Computed values

Calculations on Rh₃Th₇ in P6₃mc with r2SCAN-L yield a total magnetic moment of 0.00 μB per formula unit.
Calculations on Cl₆GdLa in P1̄ with DFT (r2SCAN) yield a total magnetic moment per formula unit of 7.00 μB.
With DFT (LDA), we obtain for Al₂Co₃O₁₂Si₃ in Ia3̄d (remark: in its own antiferromagnetic order) a net moment per formula unit of 0.00 μB.
With hybrid DFT (HSE06), we obtain for Co₂CuNi₂ in P3̄m1 (remark: other calculations of this phase find no net moment) a total magnetic moment of 5.48 μB per formula unit.
Calculations on Mg₉Y₁₁Zn₄ in Cmmm with DFT (r2SCAN) yield a total spin moment per formula unit of 0.95 μB.
With DFT (r2SCAN), we obtain for Ge₂Nb₂V in P4/mbm a total spin moment of 0.89 μB/formula unit.
With DFT (r2SCAN), we obtain for GeS₁₀Sc₂Zr₃ in C2/m a magnetic moment of 0.00 μB per formula unit.
Calculations on Al₄Cu₃Ga₇H₁₂N₄Se₁₈ in C2 with rev-vdW-DF2 yield a magnetic moment of 0.00 μB/formula unit.
Calculations on EuNi5P3 in Cmcm with PBE+U (remark: other calculations of this phase find no net moment) yield a magnetic moment of 7.0 μB per formula unit.
Calculations on Pd₅V in Cmmm with MS-PBEl (remark: other calculations of this phase find no net moment) yield a magnetic moment per formula unit of 1.38 μB.
With r2SCAN+U, we obtain for In11VW12O48 in Cmmm (remark: the magnetic order is undecided) a total magnetic moment per formula unit of 14.00 Bohr magnetons.
With vdW-DF3-opt2, we obtain for Mn2SiO4 in Pnma (remark: in its own antiferromagnetic order) a net moment of 0.00 μB/formula unit.
With DFT (r2SCAN), we obtain for Ca5Pt2As in Cmcm a total spin moment of 0.00 μB per formula unit.
With DFT (r2SCAN), we obtain for BaS₂ in C2/c a total magnetic moment per formula unit of 0.00 Bohr magnetons.
Calculations on HfS₆Sn₂ in P3̄1m with HSE06+D3 yield a magnetic moment per formula unit of 0.00 μB.
With r2SCAN+rVV10, we obtain for CuNaTe in P4/nmm a total magnetic moment per formula unit of 0.00 Bohr magnetons.
With r2SCAN+rVV10, we obtain for CMgN₂ in Pnma a total magnetic moment of 0.00 μB per formula unit.
With PBEsol+SOC, we obtain for CoNiRhV in Pmmm a magnetic moment per formula unit of 0.71 μB.
With r2SCAN+U, we obtain for MnO₃Te in Pnma a magnetic moment of 0.00 μB/formula unit.
With DFT (r2SCAN), we obtain for FeRhSnTi in F4̄3m a magnetic moment of 0.00 μB/formula unit.
With DFT (r2SCAN), we obtain for C₂Sr-II in C2/c a net moment per formula unit of 0.00 μB.
With DFT (r2SCAN), we obtain for Co₅CrO₈ in R3̄m a net magnetic moment of 0.00 μB per formula unit.
Calculations on W3B2 in P4/mbm with DFT (LDA) yield a magnetic moment per formula unit of 0.00 μB.
Calculations on L12 MnPt3 in Pm-3m with DFT (r2SCAN) yield a total magnetic moment of 4.59 μB/formula unit.
With DFT (r2SCAN), we obtain for LiNi2 in Imma (remark: another spin order may be lower) a magnetic moment per formula unit of 1.05 μB.
Calculations on Fe₂Pd₆V in Fmmm with DFT (r2SCAN) (remark: doubtful) yield a total magnetic moment of 5.65 μB per formula unit.
Calculations on Co5SnAs2 in Immm with PBEsol+SOC (remark: another spin order may be lower) yield a magnetic moment of 1.55 μB/formula unit.
Calculations on (PCl3)(BrCl) in P1 with r2SCAN+D4 yield a magnetic moment per formula unit of 0.00 μB.
Calculations on BLiRh₃ in Pm3̄m with DFT (r2SCAN) yield a magnetic moment of 0.00 μB per formula unit.
Calculations on N₂PoTh₂ in I4/mmm with HSEsol yield a magnetic moment per formula unit of 0.00 μB.
Calculations on Ag₂O₇SrTa₂ in I4/mmm with r2SCAN+rVV10 yield a net moment of 0.00 μB/formula unit.
With DFT (r2SCAN), we obtain for As₃Mn₄ in C2/m (remark: the magnetic order is undecided) a magnetic moment of 4.2 μB/formula unit.